First-principles data

Crystal; Space group; Method; Band gap Eg neglecting spin-orbit coupling (r2SCAN) [eV]; measured
C11H13NO3S; P-1; DFT-r2SCAN; 2.79; -
LuK3As2; Ibam; DFT-r2SCAN; 1.32; -
NaCsSiS3; P-1; DFT-r2SCAN; 3.53; -
C22H24N6O12Zn2; P-1; DFT-r2SCAN; 3.86; -
C32H30Cl4N4O4; P-1; DFT-r2SCAN; 3.98; -
CaSnO3; P21/c; DFT-r2SCAN; 3.27; CaSnO3 (orthorhombic perovskite, Pnma): band gap = 4.4 eV
K2SrHgCl6; R3; DFT-r2SCAN; 3.45; -
C7H5Cl2N3; P-1; DFT-r2SCAN; 3.24; -